Calculated properties

Crystal  Space group  Method  Result
EuDy2S4  Pnma, no. 62  PBE+U  unit-cell volume 686.6 Å³; number of atoms in the cell 28
ordered Bi2Se0.5Te2.5  Imm2, no. 44  SevenNet-l3i5 (machine-learned potential)  cell volume V 670.2 Å³; number of atoms in the cell 20